{"formula": "CsAsS2", "sg": "P21/c", "xc": "r²SCAN", "volume of the unit cell [Å³]": 571.8, "number of atoms in the cell": 16}